Task: estimate the r²SCAN+U result for Cu2Mn2O7 (C2/c).
Answer: shortest Mn–O bond length 1.63 Å and shortest Cu–O bond length 1.92 Å

Task: estimate the r²SCAN with HSE06 band edges result for Li at an interstitial site in dithorium oxide phosphate (Cmce) (at the chemical potential limit most favorable to the defect) (remark: further charges may be stable).
Answer: formation energy (charge +1, Fermi level at VBM) -2.58 eV and formation energy (charge 0, Fermi level at VBM) 3.35 eV

Task: estimate the r²SCAN+U result for Cr3FeMn2O8 (R-3m) (at a temperature of 300 K).
Answer: wavenumber below which modes carry 50% of the heat in a polycrystal with 100 nm grains 105 cm-1 and wavenumber below which modes carry 90% of the heat in a polycrystal with 100 nm grains 268 cm-1

Q: What does r²SCAN+U ΔSCF, scaled to measurement give for CaMgMo2O8 (C2/m)?
A: The estimated lowest 4f→5d absorption energy of Ce³⁺ is 3.46 eV.

Task: estimate the r²SCAN+rVV10 with HSE06 band edges result for the SiO2(100) [I-42d]/La2SiO5(10-1) interface.
Answer: band offset VBM(SiO2) − VBM(La2SiO5) -1.94 eV and band offset CBM(SiO2) − CBM(La2SiO5) -0.36 eV

Q: What does r²SCAN+U+rVV10 give for Fe2(C2O4)(HPO4)2·4H2O (P2_1/c)?
A: The energy offset ΔE to the next same-spin valence band is 0.00 eV.

Q: What does PBEsol give for Cd on the Sb site in AlSb4SnZr10 (I422) (25% Cd-doped)?
A: The average DOS within approximately ±0.4 eV of the Fermi level is 0.858 states/eV per atom.

Task: estimate the r2SCAN result for Fe5TaTi4 (P4/mmm).
Answer: worst-axis ρ0λ 21.6 ×10⁻¹⁶ Ω m²

Q: What does r2SCAN give for La3Rh3Sn (Cmcm)?
A: The n(La 5d) per atom summed over filled states is 2.1, the barycentre of the filled part of the La 5d band referenced to the Fermi energy is -2.20 eV, the n(La 4f) per atom summed over filled states is 0.2, the barycentre of the filled part of the La 4f band referenced to the Fermi energy is -1.81 eV, the n(Rh 4d) per atom summed over filled states is 8.4 and the barycentre of the filled part of the Rh 4d band referenced to the Fermi energy is -2.32 eV.

Q: What does r²SCAN+rVV10 give for Au4Bi5Ga (C2/m)?
A: The average Bader volume of Au is 23.4 Å^3, the average Bader volume of Ga is 13.7 Å^3 and the average Bader volume of Bi is 29.2 Å^3.

Task: estimate the r2SCAN result for Al2SiTi (I4/mmm).
Answer: absorption cross section per unit volume of a small sphere in water from 400 to 700 nm 8.7 μm²/μm³ and absorption cross section per unit volume of a small sphere in water from 700 to 1350 nm 3.4 μm²/μm³

Q: What does r2SCAN give for BiCu2O6V (P-1)?
A: The distance to the convex hull is 33 meV per atom, the E_coh is 4.72 eV atom⁻¹, the density is 6.30 g/cm^3 and the formation energy with SOC is -1.500 eV atom⁻¹.